Compound  Symmetry  System  Functional  Remark  Result
V14MoIr  P4/mmm  -  r2SCAN  -  nearest-neighbour spacing d(V–V) 2.58 Å; minimum V–Ir interatomic distance 2.60 Å; minimum V–Mo interatomic distance 2.60 Å
Ca2 O6 Ti1 W1  P2_1/c, monoclinic  -  r2SCAN+U  -  ρ 5.83 g/cc; E_compound − E_competing phases 51 meV atom⁻¹
Cr1 Fe1 Mg30 O32  Pmmm, orthorhombic  -  r2SCAN+U shifted to the HSE06 gap  -  long-wavelength refractive index 1.70; electronic contribution to the dielectric constant 2.89; refractive index at 589 nm 1.72; Δn (long-wavelength limit) 0.003; birefringence Δn at 589 nm 0.004; V_d 57
In2 Se5 Sn2  C2/m, monoclinic  -  r2SCAN+rVV10  -  average QTAIM atomic volume of In 20.0 Å³; average QTAIM atomic volume of Sn 25.6 Å³; average QTAIM atomic volume of Se 33.5 Å³
Cu1 Ga3 Pr1  I4mm, tetragonal  Va_Ga migration, path: the easiest  r2SCAN on a learned potential's paths  -  migration barrier 0.47 eV
La3 Mg3 Pd1 Pt2  P-62m, hexagonal  -  r2SCAN  -  electronic density of states N(E_F) with SO coupling 0.76 per eV per atom
Ni1 O9 P2 V1 Zn1  Pnma, orthorhombic  -  HSE06  -  largest magnitude of the magnetisation integrated over one Ni-centred atomic sphere 1.71 μB; largest magnitude of the magnetisation integrated over one V-centred atomic sphere 0.77 μB
La2 Mo1 O6  I-42m, tetragonal  -  the RPA on two polymorphs  -  change in the energy above the starting phase on going from DFT to RPA 0.0 meV atom⁻¹; ΔE_RPA relative to the initial structure 0.0 meV atom⁻¹; additional stabilization from the RPA relative to the starting structure 0.0 meV atom⁻¹
Am1 Bi3 Ce2  P-3m1, trigonal  -  r2SCAN+rVV10  -  electronic density of states N(E_F) with SO coupling 1.48 per eV per atom
Al2 Rh5 Si1  Pbam, orthorhombic  -  r2SCAN  -  average Rh Bader charge -1.04 e; average Al Bader charge 2.09 e; average Si Bader charge 1.02 e
Na2Mn2(C2O4)3·2H2O  P2_1/c, monoclinic  -  r2SCAN+U+rVV10  -  E_hull 83 meV atom⁻¹; ρ 2.36 g/cc
Ir7 Mg1  Fm-3m, cubic  -  r2SCAN  -  unscreened free-carrier plasma energy ħω_p 7.49 eV; localised surface plasmon Q factor (−ε_1/ε_2) for 633 nm light 0.73; solar absorptance at zero transmittance 21 %; visible transmittance T_vis at a film thickness of 10 nm 12 %; mean imaginary dielectric constant ε₂ due to interband transitions at wavelengths of 800 to 2500 nm 78
Li2In2Se3Te  C2  -  r2SCAN+D3(BJ)-ATM  -  ε(0) 8.6
Co2 F7 Ga1  P-1, triclinic  -  r2SCAN+U  the magnetic order is undecided  magnetic moment per atom 0.30 μB/atom
Ac1 Er1 Np1 O6  P-31c, trigonal  -  r2SCAN  -  electron effective mass in the ab plane 28 m0; conduction-band effective mass along c 47 m0
Ge1 Mg4 Pt2 Sn1  P-6m2, hexagonal  -  PET-MAD-S 1.6 (machine-learned potential)  -  min. optical phonon freq. at Γ (imag. as negative) 59.72 cm^-1
Cd3 Mg1 S3 Se2 Zn1  P1, triclinic  P1 ordering, 45% unlike pairs  PBEsol  doubtful: it relaxed to a cell whose proportions differ from the given one's by over 8%  mean atomic volume 24.3 Å³/atom
Au1 O3 Se1  P-1, triclinic  holes  r2SCAN + spin-orbit coupling  The undoped crystal's own electrons and holes change the coefficient by 10 μV/K or more up to 10¹⁸ per cm³ at 900 K, and the second set's often at heavier doping and lower temperature too. Those values hang on the gap, and on giving electrons and holes the same relaxation time. r2SCAN usually makes a gap too narrow. HSE06 gives these bands a gap of 2.17 eV  Seebeck coefficient at 300 K and a carrier concentration of 1e+18 cm⁻³ 698 uV/K; Seebeck coefficient at 300 K and a carrier concentration of 1e+19 cm⁻³ 500 uV/K; Seebeck coefficient at 300 K and a carrier concentration of 1e+20 cm⁻³ 303 uV/K; Seebeck coefficient at 300 K and a carrier concentration of 1e+21 cm⁻³ 125 uV/K
K2 O4 Tl1 V1  Pmmn, orthorhombic  -  r2SCAN  -  E_form -2.15 eV atom⁻¹
orthorhombic YFeO3  Pnma, orthorhombic  -  revPBE+D3  -  ω_max(Γ) with LO-TO splitting 563 cm^-1
As1 In1 Rh2  P2_1/c, monoclinic  -  r2SCAN  -  electric field gradient (EFG) V_zz at indium nuclei -10.2 ×10²¹ V/m²; η of the EFG at In 0.32; size of the In NMR quadrupolar coupling C_Q 190 MHz; position of the highest-frequency peak in the indium NQR spectrum 31.4 MHz; electric field gradient (EFG) V_zz at arsenic nuclei 7.13 ×10²¹ V/m²; η of the EFG at As 0.89
B7 N5 P2  I-4m2, tetragonal  -  PET-OMat-S+D3(BJ) (machine-learned potential)  -  Hill shear modulus 223.2 GPa; modulus of elasticity (Hill average) 526.3 GPa; C11 511.7 GPa; C12 73.24 GPa; C13 186.7 GPa; C33 573.8 GPa
β-Si3N4  P6_3/m, hexagonal  phosphorus on the silicon site (P_Si)  PBE0  -  metastable (1-/2-) defect level above the top of the valence band 5.67 eV
Mn1 Rh2 Ti1  P4/mmm, tetragonal  -  r2SCAN+SOC  not the ground state  N(E) within ~0.2 eV of E_F 0.404 states/eV per atom; maximum atom-resolved spin moment 3.912 μB; largest absolute orbital contribution to an atom's magnetic moment 0.019 μB
Y2TeSe3  P-4m2  -  PBEsol  -  mean atomic volume 23.6 Å³/atom
PdPS  Pbcn  electrons  HSE06 + spin-orbit coupling  -  Seebeck coefficient at 300 K and a carrier concentration of 1e+18 cm⁻³ -609 uV/K; Seebeck coefficient at 300 K and a carrier concentration of 1e+19 cm⁻³ -411 uV/K; Seebeck coefficient at 300 K and a carrier concentration of 1e+20 cm⁻³ -218 uV/K; Seebeck coefficient at 300 K and a carrier concentration of 1e+21 cm⁻³ -51 uV/K
Cd1 Hg1 P4  P2_1/c, monoclinic  start: r²SCAN  GW (G0W0@r2SCAN)  -  calculated energy gap 1.08 eV
Th2NiIr  P21/m  -  r2SCAN  -  modulus of rigidity 26 GPa; modulus of elasticity in tension 74 GPa
Cu3 Zn2  C2/m, monoclinic  -  r2SCAN  -  electric field gradient (EFG) V_zz at zinc nuclei -0.82 ×10²¹ V/m²; η of the EFG at Zn 1; size of the Zn NMR quadrupolar coupling C_Q 2.43 MHz; position of the highest-frequency peak in the zinc NQR spectrum 0.642 MHz
Na4 P2 Sr1  R-3m, rhombohedral  -  r2SCAN  -  directionally averaged hole effective mass (harmonic mean) 0.712 m0
Sr2Pt3AgZn4  P-4m2  -  r2SCAN  -  imaginary part of the dielectric constant due to interband transitions at 0.5 eV 66; imaginary part of the dielectric constant due to interband transitions at 0.75 eV 43; imaginary part of the dielectric constant due to interband transitions at 1 eV 38; imaginary part of the dielectric constant due to interband transitions at 1.25 eV 30; imaginary part of the dielectric constant due to interband transitions at 1.5 eV 24; imaginary part of the dielectric constant due to interband transitions at 2 eV 16
Ga1 Pt1  P2_13, cubic  holes  HSE06 + spin-orbit coupling  -  Seebeck coefficient at 900 K and a carrier concentration of 1e+18 cm⁻³ 38 uV/K; Seebeck coefficient at 900 K and a carrier concentration of 1e+19 cm⁻³ 38 uV/K; Seebeck coefficient at 900 K and a carrier concentration of 1e+20 cm⁻³ 38 uV/K; Seebeck coefficient at 900 K and a carrier concentration of 1e+21 cm⁻³ 40 uV/K